According to r²SCAN+rVV10, Na₂Pd₃S₄ [No. 69] has a conventional cell volume of 726.8 Å³, a number of formula units Z of 4 and a volume per atom of 20.19 Å³. At the r²SCAN+U+rVV10 level, Co(OH)₂F [No. 19] shows a conventional cell volume (24 atoms) of 172.3 Å³. According to GGA-PBEsol, SrCd₅Bi₄ [No. 164] has a conventional cell volume (10 atoms) of 299.9 Å³. At the GGA-PBEsol level, Pb₂SSe [No. 123] shows a conventional cell volume of 108.4 Å³ and a number of formula units Z of 1. According to Stillinger-Weber (force field), Zn₅S₄Se [No. 160] has a conventional cell volume (hexagonal axes) of 613.1 Å³, a number of formula units Z of 3 and a volume per atom of 20.44 Å³. At the GGA-PBE level, TaSiC₂ [No. 115] shows a conventional cell volume of 50.11 Å³ and a number of atoms in the cell of 4. At the r2SCAN meta-GGA level, In₃GeO₆ [No. 36] shows a conventional cell volume of 518.4 Å³, a number of atoms in the cell of 40 and a volume per atom of 12.96 Å³. According to HSE06+D3, ZnAlAsS [No. 160] has a conventional cell volume (hexagonal axes) of 248.3 Å³ and a number of atoms in the cell of 12. According to MACE-MPA-0 (machine-learned potential), GeZrO₃ [No. 62] has a conventional cell volume (Z = 4) of 258.9 Å³ and a volume per atom of 12.94 Å³. At the r2SCAN meta-GGA level, Cu₃VO₄ [No. 8] shows a conventional cell volume (16 atoms) of 179.2 Å³. At the r²SCAN+rVV10 level, Ba₂MgCl₆ [No. 14] shows a conventional cell volume (18 atoms) of 493.6 Å³. At the MACE-MPA-0 (machine-learned potential) level, TaV2Mn [Immm] shows a conventional cell volume of 111.1 Å³ and a number of atoms in the cell of 8. At the GGA-PBEsol level, TiO₂ [No. 62] shows a conventional cell volume of 198.5 Å³, a number of formula units Z of 4 and a volume per atom of 16.54 Å³. According to r2SCAN meta-GGA, BaLaPt8B2 [P6/mmm] has a conventional cell volume (12 atoms) of 203.9 Å³. At the GGA-PBEsol level, VCo₂Zn [No. 139] shows a conventional cell volume of 89.84 Å³, a number of formula units Z of 2 and a volume per atom of 11.23 Å³. At the GGA-PBEsol level, ZrP₂ [No. 62] shows a conventional cell volume of 195.0 Å³ and a number of atoms in the cell of 12. At the r²SCAN+rVV10 level, Mo3TeSe3 [R-3] shows a conventional cell volume (hexagonal axes) of 928.6 Å³, a number of formula units Z of 6 and a volume per atom of 22.11 Å³. According to r²SCAN+rVV10, K₂NaAlAs₂ [No. 72] has a conventional cell volume (Z = 4) of 637.0 Å³ and a volume per atom of 26.54 Å³. According to r²SCAN+U, Na₂NiGaO₄ [No. 2] has a conventional cell volume of 80.16 Å³, a number of formula units Z of 1 and a volume per atom of 10.02 Å³. At the r2SCAN meta-GGA level, Na2SnSi [C2/c] shows a conventional cell volume of 865.3 Å³ and a number of atoms in the cell of 32. According to PET-OMAD-S (machine-learned potential), Ba₂MgS₃ [No. 71] has a conventional cell volume of 323.1 Å³ and a number of formula units Z of 2. At the GGA-PBE level, Y₂HgF₇ [No. 12] shows a conventional cell volume (40 atoms) of 591.2 Å³. According to GGA-PBEsol, NaGaTe₂ [No. 115] has a conventional cell volume (Z = 1) of 134.7 Å³. At the r²SCAN+D3(BJ) level, ordered Sc₀.₈In₀.₂N [No. 71] shows a conventional cell volume of 230.0 Å³, a number of atoms in the cell of 20 and a volume per atom of 11.50 Å³. At the DFT-LDA level, ordered TiSSe₀.₇₅Te₀.₂₅ [No. 156] shows a conventional cell volume (12 atoms) of 230.4 Å³. At the GGA-PBEsol level, hexagonal MnCoGe [No. 194] shows a conventional cell volume (6 atoms) of 70.21 Å³. According to PET-OMat-S (machine-learned potential), MoSi₃C₄ [No. 156] has a conventional cell volume (Z = 1) of 88.52 Å³. At the MS2 level, ZnWO4 [P2/c] shows a conventional cell volume of 130.7 Å³ and a number of atoms in the cell of 12. According to r²SCAN+rVV10, Cs9AlO4 [I4/mcm] has a conventional cell volume (56 atoms) of 2961 Å³ and a volume per atom of 52.88 Å³. At the GGA-PBE level, La₅Bi₃ [No. 193] shows a conventional cell volume (16 atoms) of 554.2 Å³. According to GGA-PBE, NbAl₂ [No. 70] has a conventional cell volume of 405.2 Å³ and a number of formula units Z of 8. At the GGA-PBEsol level, Ti₄CoCuAl₄ [No. 38] shows a conventional cell volume of 290.2 Å³ and a number of formula units Z of 2.